CuAg2C3N3SeS2 [Cm] was studied in r2SCAN meta-GGA, where its unit cell volume equals 516.0 Å³ and its number of formula units Z equals 2.
Ge4Te3S [P2/c] was studied in r²SCANh, where its unit cell volume (16 atoms) equals 425.0 Å³.
Within PET-OMat-S (machine-learned potential), Sr2InSbS6 [Pmm2] is found to have a unit cell volume (Z = 1) of 272.5 Å³.
Within DFT (PBEsol), CuPt-type InAlP2 is found to have a cell volume (hexagonal axes) of 273.7 Å³ and a number of formula units Z of 3.
Ag4AsSe4Cl [P21] was studied in r2SCAN meta-GGA, where its unit cell volume equals 503.0 Å³ and its number of atoms in the cell equals 20.
Within r2SCAN meta-GGA, Hg5SSe4 [I4/mmm] is found to have a conventional cell volume of 465.8 Å³ and a number of formula units Z of 2.
Within PET-OMat-S (machine-learned potential), CoAsS [P213] is found to have a unit cell volume of 173.9 Å³ and a number of atoms in the cell of 12.
Within DFT (PBE), HgZn2SeTe2 [I-4m2] is found to have a unit cell volume of 356.2 Å³, a number of formula units Z of 2 and a volume per atom of 29.68 Å³.
Within r2SCAN meta-GGA, Ti3Co2Ga3 [P-62m] is found to have a cell volume V (Z = 1) of 113.7 Å³ and a volume per atom of 14.21 Å³.
Hg2MoO4 [P2/c] was studied in r²SCAN+rVV10, where its unit cell volume equals 260.7 Å³ and its number of atoms in the cell equals 14.
MgSn2Se3 [P-3m1] was studied in TPSS, where its unit-cell volume equals 152.6 Å³, its number of formula units Z equals 1 and its volume per atom equals 25.43 Å³.
TaFeNi2 [I4/mmm] was studied in EAM (force field), where its cell volume V equals 95.75 Å³ and its number of formula units Z equals 2.